HgSSe3Zn3 (space group P3m1, #156) | vdW-DF2 (remark: doubtful: it includes the strain energy of another functional's geometry) | formation energy: -0.60 eV atom⁻¹
AlIr2Zn (space group P4/mmm, #123) | r2SCAN meta-GGA | average formation energy E_f for a vacancy set: 2.07 eV
BaO4 (space group C2/c, #15) | r2SCAN meta-GGA | average volume of barium atoms by Bader partitioning: 22.9 Å³ | average volume of oxygen atoms by Bader partitioning: 12.3 Å³
Ba6S2SeTe3 (space group C2/m, #12), Va_S defect | r²SCAN+rVV10 with HSE06 band edges (remark: further charges may be stable) | FWHM at 300 K of the luminescence from electron capture by a centre of charge +2: 0.34 eV
Mn (space group P4132), (111) surface, ending in 3 Mn over 3 Mn and 3 Mn | r2SCAN meta-GGA | work function: 3.70 eV [measured: Mn (I-43m): work function = 3.83 eV (recommended value)]
C14H16AlNS2 (space group P-1, #2) | r²SCAN+rVV10 | convex hull distance ΔE_hull: 232 meV per atom | cohesion energy: 4.74 eV atom⁻¹ | density: 1.37 g/cm^3
Ag2SiTe4Zn (space group I-4, #82) | HSE06 hybrid DFT | formation energy: -0.29 eV atom⁻¹
c-N4Zr3, H_i defect, growth conditions giving the lowest defect formation energy | r²SCAN with HSE06 band edges | E_form (EF at midgap): 1.47 eV
NaNbO3 (space group Pna2_1, #33) | r2SCAN meta-GGA | a-axis electron effective mass: 0.43 mₑ | electron effective mass along [010]: 0.55 mₑ | electron effective mass along [001]: 21 mₑ
Im-3m Li(110) on P63mc AlN(10-10) | r²SCAN+rVV10 (remark: this method failed a lab check: work of separation) | interface separation energy: 1.57 J m⁻²
Ac3N5V (space group I4/mcm, #140) | HSE06 hybrid DFT | calculated band gap in one spin channel: 2.42 eV
FeNi4Zr (space group F-43m, #216) | r2SCAN meta-GGA | density: 8.42 g/cm^3
Ga8Se5S3 (space group P3m1), at 2 GPa | evGW0@PBEsol | calculated bandgap energy: 1.80 eV
Zn2SnSiAs4 (space group I-4) | r2SCAN meta-GGA | high-frequency relative permittivity: 12.1 | lattice contribution to the static dielectric constant: 2.03 | index of refraction (n): 3.48 | birefringence δ: 0.013 | optical reflectivity at photon energies below Eg: 0.306 | electronic polarizability αe: 35.1 Å³ per formula unit
AlBBi4In4P2 (space group C222, #21), superlattice period 1 + 1 | DFT (PBEsol) | formation energy: 0.17 eV atom⁻¹
AgInF4 (space group P21/c) | r²SCAN shifted to the HSE06 gap | refractive index at 28° from [001] at a wavelength of 589 nm: 1.59 | refractive index nb at 589 nm: 1.60 | principal refractive index at 589 nm (36° from a): 1.62
SrZn3 (space group Cmcm, #63) | r2SCAN meta-GGA | small-sphere absorption in water over the 400–700 nm range: 19 μm²/μm³ | small-sphere absorption in water over the 700–1350 nm range: 5.8 μm²/μm³
AsHfOs (space group P-62m, #189) | r2SCAN meta-GGA | volume per atom: 16.2 A^3/atom
CoNSr (space group P4_2/mmc, #131) | r2SCAN meta-GGA | stabilization energy of the best altermagnetic state over the best non-altermagnetic state: -362.4 meV per magnetic atom
Ca2VO3(AsO4) (space group Cm) | r2SCAN meta-GGA | convex hull distance ΔE_hull: 0.0 meV per atom | cohesion energy: 5.52 eV atom⁻¹ | density: 3.30 g/cm^3
BaSr2Al2As4 (space group C2/m) | r²SCAN+rVV10 | occupied As 4p band center relative to the valence band maximum: -2.32 eV
Pd4ScY3 (space group Pmmm, #47) | r2SCAN meta-GGA | distance between the nearest scandium and palladium atoms: 2.84 Å | distance between the nearest yttrium and palladium atoms: 2.95 Å
film of Y2O3(110) on AlP(110) | r²SCAN+rVV10 | interface separation energy: 2.12 J m⁻² | shortest interatomic distance across the interface: 1.78 Å | interfacial dipole shift: -2.96 eV
Cl6HgIn2Np (space group R3, #146) | r²SCAN+rVV10 | hole effective mass in the ab plane: 6.4 mₑ | mh* (∥ c): 1.3 mₑ
Ge2Nb2V (space group P4/mbm, #127) | r2SCAN meta-GGA | small-sphere absorption in water over the 400–700 nm range: 14 μm²/μm³ | small-sphere absorption in water over the 700–1350 nm range: 4.7 μm²/μm³
As3S6Tb (space group P2_1/m, #11), H_i defect | r²SCAN+rVV10, against HSE06's band edges (remark: 4f levels left out) | depth ΔE of the deepest defect level from the closer of Ec and Ev: 0.57 eV | donor transition level below the conduction band minimum: 0.57 eV | EA − EV: 0.76 eV
Sb2Ti (space group I4/mcm, #140) | r2SCAN meta-GGA | single-axis rms displacement u_rms (Ti, 298 K): 0.069 Å | single-axis rms displacement u_rms (Sb, 298 K): 0.079 Å
AgPdSe3 (space group C2/m, #12) | r2SCAN meta-GGA | ρλ product along the least favorable axis: 111 ×10⁻¹⁶ Ω m²
Cs3La2NpS6 (space group C2/m, #12) | r²SCAN+rVV10 | Bader partial charge averaged over Cs sites: 0.79 e | Bader partial charge averaged over La sites: 1.92 e | Bader partial charge averaged over Np sites: 1.91 e | Bader partial charge averaged over S sites: -1.35 e
CuRh8 (space group I4/mmm, #139) | PET-OMat-S (machine-learned potential) | formation energy: 0.05 eV atom⁻¹
Cl3H4NPb (space group R3, #146), pressurized to 4 GPa | r2SCAN meta-GGA | relative change in volume ΔV/V0: -10.71 %
BaAl2SnO6 (space group P4/mmm), at 8 GPa | r2SCAN meta-GGA | lattice constant a: 3.750 Å | c lattice constant: 7.287 Å | density: 6.578 g/cm^3 | mean nearest-neighbour distance: 1.981 Å | shortest bond length from O to its first coordination sphere: 1.765 Å | maximum first-shell bond length around oxygen: 1.884 Å